DFT results

compound & space group & functional & result \\
\hline
Pr2PdGeRu2O12 & P312 & r2SCAN+rVV10 & conventional cell volume (Z = 1) 232.4 Å³; volume per atom 12.91 Å³ \\
Li5Pt3Sb3 & P6_3/mmc & DFT-r2SCAN & cell volume V (Z = 2) 388.5 Å³ \\
Ag8Sb & I4/mmm & DFT-r2SCAN & conventional cell volume 326.9 Å³; number of atoms in the cell 18; volume per atom 18.16 Å³ \\
In6Se5 & C2/m & DFT-HSE06 & conventional cell volume 583.2 Å³; number of atoms in the cell 22 \\
Sr3Y(BO3)3 & R-3 & DFT-r2SCAN & unit-cell volume (hexagonal axes) 1244 Å³; number of formula units Z 6 \\
Ti3Cu4SiGe & P-62c & DFT-PBEsol & unit-cell volume (Z = 2) 244.0 Å³ \\
Al2VSe2S2 & P-3m1 & r2SCAN+rVV10 & unit cell volume (7 atoms) 149.6 Å³; volume per atom 21.37 Å³ \\
Ti2BiSb3 & Fmm2 & MACE-MPA-0 (machine-learned potential) & unit cell volume (24 atoms) 533.4 Å³; volume per atom 22.22 Å³ \\
CsAgCu2Cl4 & I222 & r2SCAN+rVV10 & unit-cell volume (16 atoms) 439.0 Å³ \\
CaSnS2 & P4/nmm & r2SCAN+rVV10 & unit cell volume (Z = 2) 189.9 Å³ \\
In3Al2Sb5 & R3m & DFT-r2SCAN & conventional cell volume (hexagonal axes) 984.2 Å³; number of atoms in the cell 30; volume per atom 32.81 Å³ \\
MnCr4Al & F-43m & PET-OMat-S (machine-learned potential) & volume of the unit cell (24 atoms) 297.4 Å³ \\
Na2B8O13 & P2_1/c & rev-vdW-DF2 & cell volume V 962.3 Å³; number of formula units Z 4 \\
KBaVS4 & P2_1/m & DFT-PBE & conventional cell volume (Z = 2) 416.1 Å³ \\
CCl3F3Ge & C2/m & r2SCAN+rVV10+SOC & volume of the unit cell 671.3 Å³; number of formula units Z 4 \\
SrCrHO2 & P4/mmm & DFT-r2SCAN & conventional cell volume 54.80 Å³; number of formula units Z 1; volume per atom 10.96 Å³ \\
K3NbO3S & P21/m & DFT-r2SCAN & conventional cell volume 359.2 Å³; number of atoms in the cell 16 \\
MnFeIr6 & P4/mmm & DFT-PBEsol & unit cell volume (8 atoms) 106.6 Å³; volume per atom 13.32 Å³ \\
Zr4H7O & P-43m & DFT-PBE & unit cell volume 115.6 Å³; number of atoms in the cell 12 \\
Cd2Ge2As3P & C2 & DFT-r2SCAN & unit cell volume 392.3 Å³; number of atoms in the cell 16 \\
Sr4ZrRu3O12 & C2/m & DFT-r2SCAN & unit cell volume (Z = 2) 528.0 Å³ \\
MgHf3ZrZn & I4/mmm & vdW-DF2 & cell volume (24 atoms) 534.7 Å³ \\
Zn2AsBr & P3m1 & PBE+D3(BJ) & unit cell volume 100.7 Å³; number of atoms in the cell 4 \\
Ag2CdZn & P4/mmm & DFT-r2SCAN & volume of the unit cell (4 atoms) 68.40 Å³ \\